Computed values

compound; space group; system; theory; remark; result
FeVAsO6; P4_2nm; T/K = 300; r2SCAN+U; -; "lattice thermal conductivity κ_L in the a direction 13 W/(m·K); b-direction phonon thermal conductivity k_ph 13 W/(m·K); LTC along the c-axis 15 W/(m·K)"
ordered BeSn0.5Si0.5P2; I-4; n-type conduction; HSE06 + spin-orbit coupling; -; maximum power factor divided by relaxation time at room temperature with a Seebeck coefficient magnitude of at least 100 μV/K 3.1 ×10¹⁰ W/(m K² s)
Ca3Lu4O9; R3; T/K = 600; r2SCAN meta-GGA; -; "phonon thermal conductivity in the a direction inside one 100 nm grain 1.7 W/(m·K); lattice thermal conductivity along the b axis within a single 100 nm grain 1.7 W/(m·K); intragranular κ_lat along the c axis (grain size 100 nm) 1.6 W/(m·K)"
LuScO3; Pnma; -; r2SCAN meta-GGA; -; "E above hull 43 meV per atom; cohesive energy of the solid 7.19 eV atom⁻¹; density ρ 7.48 g/cm^3"
Sr2P2S6; P2_1/c; fluorine-for-sulfur substitution (F_{S}), reduced coordinates (0.09, 0.2, 0.94), position 4e; HSE06 hybrid DFT; -; "(+/−) charge transition level above the VBM 2.00 eV; (+/−) charge transition level below the CBM 2.27 eV"
ordered MgTe0.25Se0.5S0.25; P-4m2; -; r2SCAN and r2SCAN+rVV10; -; maximum polar-mode LO frequency ω_LO 368 1/cm
BaCa2CdCl8; P2/m; -; r2SCAN+rVV10 shifted to the HSE06 gap; -; "n(589 nm) at 29° from c 1.72; real part of the refractive index at 589 nm with the electric field 30° off the a axis 1.73; refractive index n along [010] at λ = 589 nm 1.75"
BiGaCl6; R-3; -; DFT (PBEsol); -; calculated direct band gap 2.684 eV
Sc3Ni2In3; P-62m; -; r2SCAN meta-GGA; -; "mean atoms-in-molecules (AIM) charge on Sc 1.49 e; mean atoms-in-molecules (AIM) charge on Ni -1.28 e; mean atoms-in-molecules (AIM) charge on In -0.64 e"
Ga2S3; Cm; -; r2SCAN meta-GGA; -; "powder SHG coefficient 8.15 pm/V; largest nonlinear optical coefficient d with fundamental and second harmonic polarised in the same direction 13.6 pm/V; Miller coefficient 0.135 pm/V"
K3HgF7; Cm; -; r2SCAN meta-GGA; -; "nearest-neighbour bond length d(Hg–F) 2.09 Å; distance between nearest fluorine atoms 2.42 Å; nearest-neighbour bond length d(K–F) 2.56 Å"
HfSnSe2Te2; P-3m1; uniaxial strain ∥ [0001]: -3.6%; HSE06+D3(BJ); without LO-TO splitting; highest optical phonon frequency at Γ 254 1/cm
Cu2WTe4; I-42m; -; r2SCAN + spin-orbit coupling; The undoped crystal's own electrons and holes change the coefficient by 10 μV/K or more up to 10¹⁸ per cm³ at 600 K and up to 10¹⁹ at 900 K, and the second set's often at heavier doping and lower temperature too. Those values hang on the gap, and on giving electrons and holes the same relaxation time. r2SCAN usually makes a gap too narrow. HSE06 gives these bands a gap of 0.95 eV; "intrinsic electrical conductivity divided by the relaxation time at room temperature 8.1e-06 ×10¹⁸ per Ω m s; intrinsic electrical conductivity divided by the relaxation time at 600 K 0.014 ×10¹⁸ per Ω m s; intrinsic electrical conductivity divided by the relaxation time at 900 K 0.22 ×10¹⁸ per Ω m s"
C4H5O4NS; P-1; -; r2SCAN+rVV10; -; "conduction-band effective mass 7° off the ac-plane normal 1.6 m₀; m_e* at 11° from c 5.8 m₀; electron effective mass m_e* at 8° from a 24 m₀"
TiCuAu; I4mm; -; r2SCAN meta-GGA; -; density of states at the Fermi level with spin-orbit coupling 0.37 per eV per atom
Ba2Ca2Sb2O; I4/mmm; -; r2SCAN+rVV10; -; "root-mean-square displacement of barium along the c axis at 298 K 0.109 Å; root mean square atomic displacement (Ba, ⊥ c, 298 K) 0.097 Å; root-mean-square displacement of calcium along the c axis at 298 K 0.099 Å; root mean square atomic displacement (Ca, ⊥ c, 298 K) 0.097 Å; root-mean-square displacement of antimony along the c axis at 298 K 0.095 Å; root mean square atomic displacement (Sb, ⊥ c, 298 K) 0.091 Å"
Sr3Fe2MoO9; P-3m1; -; r2SCAN+U; -; "in-plane (ab) hole effective mass 1.0 m₀; m_h* along c 1.4 m₀"
Ge2AsTe4; C2/m; -; r2SCAN+rVV10; -; enthalpy of formation 0.04 eV atom⁻¹
SrSn4O9; P321; -; HSE06 hybrid DFT; -; "calculated smallest valence-to-conduction band separation at the same k-point 3.59 eV; calculated energy gap including spin-orbit interaction 3.57 eV; density ρ 5.39 g/cm^3; E_hull (compound itself excluded from the hull) 165 meV per atom"
LaPt2Cu; R-3m; -; r2SCAN meta-GGA; -; density of states at the Fermi energy 0.43 per eV per atom
chalcopyrite AgAlS2; I-42d; Mg on Al's site; r2SCAN with HSE06 band edges; -; "(0/−) charge transition level above the VBM 0.30 eV; (0/−) charge transition level below the CBM 2.86 eV"
scheelite-type LiYMo2O8; I-4; -; r2SCAN meta-GGA; -; "in-plane (ab) hole effective mass 2.3 m₀; m_h* along c 12 m₀"
Ca2PdIr3Ge2P2; C2; -; PET-OMat-S (machine-learned potential); -; "Hill shear modulus 54.04 GPa; polycrystalline Young's modulus (Hill) 139.2 GPa; ν (Hill average) 0.288; longitudinal wave velocity of the polycrystalline aggregate 4.435 km s⁻¹; isotropic aggregate V_S 2.420 km s⁻¹; elastic-constant Debye temperature T_D 309.7 K"
FeV3O8; C2; -; HSE06 hybrid DFT; -; "magnitude of the largest Fe magnetic moment within atomic spheres 3.82 Bohr magnetons; magnitude of the largest V magnetic moment within atomic spheres 1.29 Bohr magnetons; magnitude of the largest O magnetic moment within atomic spheres 0.10 Bohr magnetons"